Compound & Space group & Case & Theory & Result \\
\hline
potassium manganese telluride (KMnTe2) & I-4m2, tetragonal & - & r²SCAN+rVV10 & interband part of Im ε(ω) at a photon energy of 3 eV 2.7; interband part of Im ε(ω) at a photon energy of 5 eV 6.3 \\
Ba3Zr2VO9 & C2/m & - & r²SCAN+U shifted to the HSE06 gap & calculated absorption onset relative to the band gap 1.44 eV; direct absorption onset at α = 10 μm⁻¹ 4.42 eV; direct absorption coefficient at 589 nm 0.00 per μm; maximum theoretical PV efficiency for a 0.5-micrometer-thick absorber (direct absorption only) 0.5 % \\
MgFe4(PO4)4 & P-1, triclinic & - & r²SCAN+U & m*_h (∥ [1−10]) 44 m_e \\
ordered Sn0.5Ge0.5Te & R-3m, rhombohedral & (10-14) surface plane, top layer SnGeTe2, then SnGeTe2, from the bulk band edges & HSE & E_vac − E_CBM 3.70 eV \\